With PET-OMat-S (machine-learned potential), we obtain for tetragonal BaRuAs [P4/nmm] (+1% biaxial strain in the (001) plane) a lowest optical phonon frequency at Γ (imaginary shown as negative) of 59.94 cm^-1.
Calculations on half-Heusler MgPtSn with PET-OMAD-S (machine-learned potential) yield a lowest optical phonon frequency at Γ (imaginary shown as negative) of 142.2 cm^-1.
Calculations on BaPdBiO6 [P312] (on the lattice of BaPdSbO6) with GGA-PBEsol yield a lowest optical phonon frequency at Γ (imaginary shown as negative) of 87.69 cm^-1.
Calculations on M-YTaO4 [C2/c] (+3% uniaxial strain along [100]) with PBE0 yield a lowest optical phonon frequency at Γ (imaginary shown as negative) of 99.51 cm^-1.
Calculations on orthorhombic Mg3Be2Se2Te3 [Imm2] with GGA-PBEsol yield a lowest optical phonon frequency at Γ (imaginary shown as negative) of 24.37 cm^-1.
Experimentally, unstrained ZnSe (F-43m) has a refractive index of 2.41 (infrared). Experimentally, unstrained ZnSe (cubic, F-43m) has an electronic permittivity of 5.9. Calculations on ZnSe (+2.25% uniaxial strain along [110]) with r2SCAN meta-GGA yield a lowest optical phonon frequency at Γ (imaginary shown as negative) of 198.4 cm^-1, a direction-averaged optical dielectric constant of 6.429 and a directionally averaged long-wavelength refractive index of 2.535.
With DFT-LDA, we obtain for orthorhombic BaMg3O4 [Cmmm] a lowest optical phonon frequency at Γ (imaginary shown as negative) of -132.1 cm^-1, a direction-averaged optical dielectric constant of 4.041 and a directionally averaged long-wavelength refractive index of 2.010.
With r2SCAN meta-GGA, we obtain for rhombohedral BaPdZn2 [R-3m] a lowest optical phonon frequency at Γ (imaginary shown as negative) of 52.23 cm^-1, a phonon contribution to the basal-plane electrical resistivity at 300 K of 23.24 uOhm cm, a ρc (phonon-limited, 300 K) of 104.9 uOhm cm, an electron-phonon coupling parameter of 0.603 and a 300 K electron mean free path of 5.248 nm.
Calculations on tetragonal NiCu4 [I4/m] (-2.4% biaxial strain in the (001) plane) with PET-OMAD-S (machine-learned potential) yield a lowest optical phonon frequency at Γ (imaginary shown as negative) of 173.9 cm^-1.
Calculations on tetragonal PtPd5As [P4/mmm] with GGA-PBEsol yield a lowest optical phonon frequency at Γ (imaginary shown as negative) of 91.36 cm^-1.
Calculations on delafossite CuInO2 [R-3m] (+1.5% uniaxial strain along [11-20]) with HSE06 hybrid DFT yield a lowest optical phonon frequency at Γ (imaginary shown as negative) of 125.5 cm^-1.
With DFT-LDA, we obtain for galena (PbS) [Fm-3m] (+1% uniaxial strain along [110]) a lowest optical phonon frequency at Γ (imaginary shown as negative) of 73.61 cm^-1.
Calculations on monoclinic LiTeO3F [C2/m] with SevenNet-l3i5+D3(BJ) (machine-learned potential) (remark: doubtful: it relaxed to a cell whose proportions differ from the given one's by over 8%) yield a lowest optical phonon frequency at Γ (imaginary shown as negative) of 54.44 cm^-1.
With GGA-PBEsol, we obtain for tetragonal AlB2N3 [P-4m2] (+0.5% biaxial strain in the (001) plane) a lowest optical phonon frequency at Γ (imaginary shown as negative) of 192.2 cm^-1.
With GGA-PBEsol, we obtain for hexagonal BaAl2Sn3 [P6/mmm] (remark: doubtful: it relaxed to a cell whose proportions differ from the given one's by over 8%) a lowest optical phonon frequency at Γ (imaginary shown as negative) of 32.15 cm^-1.
With GGA-PBEsol, we obtain for inverse spinel MgIn2O4 [Imma] a lowest optical phonon frequency at Γ (imaginary shown as negative) of 106.1 cm^-1, a κl,avg (300 K) of 17.39 W/(m K) and an average lattice thermal conductivity of the isotopically pure crystal at 300 K of 17.47 W/(m K).